| Formula | Symmetry | Theory | Result |
|---|---|---|---|
| cubic Al1 Fe1 Ni2 | Fm-3m | DFT-r2SCAN | volume of the unit cell 185.6 Å³; number of formula units Z 4; volume per atom 11.60 Å³ |
| LaOsGe3 | I4mm | DFT-PBE | conventional cell volume 205.2 Å³; number of formula units Z 2 |
| CaZnIn | I4/mmm | DFT-PBEsol | unit cell volume (Z = 4) 290.7 Å³ |
| triclinic Mg1 O12 V7 | P1 | PBE+U | unit cell volume (Z = 1) 215.8 Å³ |
| triclinic Fe11 Mn13 O32 | P-1 | r2SCAN+U | unit cell volume 623.3 Å³; number of formula units Z 1 |
| Ni3IrTe8 | C2/m | r2SCAN+rVV10 | volume of the unit cell (Z = 2) 557.3 Å³; volume per atom 23.22 Å³ |
| monoclinic Ge2 N4 Sn1 | P2_1/m | DFT-PBEsol | conventional cell volume (14 atoms) 192.0 Å³ |
| tetragonal Ge1 Sb2 Se4 | I-4m2 | DFT (LDA) | conventional cell volume 347.4 Å³; number of atoms in the cell 14 |
| Ba2CuMgCr2F14 | C2/c | r2SCAN+U | unit cell volume (Z = 4) 1038 Å³ |
| rhombohedral Cd1 H12 O9 Te1 | R3 | MACE-MPA-0 (machine-learned potential) | cell volume V (hexagonal axes, Z = 3) 677.5 Å³ |
| ScMo | Pm-3m | DFT-r2SCAN | cell volume 37.58 Å³; number of atoms in the cell 2 |
| monoclinic Br1 Cl3 Cu2 | C2/m | r2SCAN+rVV10 | unit cell volume 529.9 Å³; number of formula units Z 4; volume per atom 22.08 Å³ |